Computed values

TiHfC in C2/m, No. 12; r²SCAN; plasma frequency 3.11 eV; rms Fermi velocity 3.16 ×10⁵ m/s; resistivity times mean free path 17.0 ×10⁻¹⁶ Ω m²; lowest plasma frequency 2.40 eV; highest plasma frequency 3.55 eV; resistivity times mean free path along best axis 12.8 ×10⁻¹⁶ Ω m²
La2CaSrS4 in P2/m, No. 10; r²SCAN+rVV10; colour CIELAB (L*) 41; colour CIELAB (a*) -7; colour CIELAB (b*) 9; colour CIELAB (C*) 12
orthorhombic Na3AgO2(001) with a rhombohedral LaCuO3(01-12) overlayer; r²SCAN+rVV10; shortest distance across 2.16 Å; interface dipole 4.35 eV
NaCl-type yttrium arsenide, holes; HSE06+SOC; Seebeck coefficient at 600 K (doping 1e+18 per cm³) -21 μV/K; Seebeck coefficient at 600 K (doping 1e+19 per cm³) -21 μV/K; Seebeck coefficient at 600 K (doping 1e+20 per cm³) -15 μV/K; Seebeck coefficient at 600 K (doping 1e+21 per cm³) 33 μV/K
ThCsS2F in P21/m, No. 11; r²SCAN+rVV10; hole mass (along c) 2.1 m_e; hole mass (along b) 2.5 m_e
CaV2Ga4 in I4/mmm; r²SCAN; elastic constant (C11) 177 GPa; elastic constant (C12) 67.0 GPa; elastic constant (C13) 44.4 GPa; elastic constant (C33) 158 GPa; elastic constant (C44) 73.4 GPa; elastic constant (C66) 86.7 GPa
BaAu4Sn in Cmcm; r²SCAN; resistivity times mean free path along worst axis 36.5 ×10⁻¹⁶ Ω m²
PtTi2P2 in P63/mmc, No. 194; r²SCAN; electrons per atom (filled shells, Ti 3d) 3.0; band centre from the Fermi level (filled shells, Ti 3d) -2.35 eV; electrons per atom (filled shells, Pt 5d) 8.7; band centre from the Fermi level (filled shells, Pt 5d) -5.13 eV; electrons per atom (filled shells, P 3p) 3.9; band centre from the Fermi level (filled shells, P 3p) -4.68 eV